With HSE12, we obtain for Sr2ZnPBi [Cmc21] a calculated smallest direct gap of 0.492 eV.
With DFT-r2SCAN, we obtain for a random mixed crystal of Mn3Ag0.75Cu0.25N [Pm-3m] a formation energy of -0.32 eV/atom.
Calculations on Ba2AlSi [Amm2] with DFT-r2SCAN (remark: doubtful) yield a phonon-limited resistivity at 300 K of 208.8 μΩ cm.
Calculations on C15H20N4 [C2/m] with r2SCAN+rVV10 yield a formation energy of 0.00 eV/atom.
Calculations on a neutral Ga-on-Co antisite in BaCoGa4 [Pmma] (24-atom cell, from the pure elements) with optB88-vdW (remark: doubtful: it includes the strain energy of another functional's geometry) yield a formation energy of 0.64 eV.
With DFT-r2SCAN, we obtain for TiMoAl6 [P4/mmm] a shear modulus of 106 GPa, a Young's modulus of 251 GPa, a Poisson ratio of 0.19, a density of 4.19 g/cm³, a hydrostatic bulk modulus of 134 GPa and a universal anisotropy index of 0.42.
Calculations on BaPtF [R-3m] with DFT-HSE06 yield a calculated band gap of 0.79 eV.
Calculations on LaTeCl [P4/nmm] with r2SCAN shifted to the HSE06 gap+SOC yield a refractive index at 589 nm (across c) of 3.24 and a refractive index at 589 nm (along c) of 2.89.
Calculations on Bi6PuO12 [R-3] with DFT-r2SCAN yield a distance to the next conduction band of 0.00 eV and a distance to the next valence band of 1.01 eV.
With DFT-r2SCAN, we obtain for Y3PdPt [P-1] a plasma frequency of 2.75 eV, a rms Fermi velocity of 2.93 ×10⁵ m/s, a resistivity times mean free path of 20.5 ×10⁻¹⁶ Ω m², a lowest plasma frequency of 2.41 eV, a highest plasma frequency of 2.99 eV and a resistivity times mean free path along best axis of 17.5 ×10⁻¹⁶ Ω m².
With DFT-r2SCAN, we obtain for Pd3AuAs8 [R-3] a unscreened plasma energy of free electrons of 3.31 eV, a least unscreened plasma energy over polarisations of 3.21 eV, a lowest plasmon of 19.17 eV, a sunlight absorbed by an opaque piece of 43 %, a daylight through a 10 nm film of 14 % and a width of hyperbolic range of 0.00 eV.
Calculations on Au2InAlSe4 [I-4] with DFT-HSE06 yield a calculated band gap of 0.50 eV.
Calculations on RbH2PO3Se [Cm] with DFT-r2SCAN yield a formation energy of -1.58 eV/atom.
With HSEsol, we obtain for a (110) slab of PbClBr [Pnma] (3.9 Å slab) a calculated band gap of 4.11 eV.
Calculations on Fe4Co3 [R-3m] with DFT-r2SCAN yield a width of hyperbolic range of 0.00 eV and a mean interband ε2 from 800 to 2500 nm of 26.
With DFT-r2SCAN, we obtain for Rh2IrZn8 [Immm] a states at Fermi level with spin-orbit coupling of 0.24 per eV per atom and a cohesive energy with spin-orbit coupling of 2.92 eV/atom.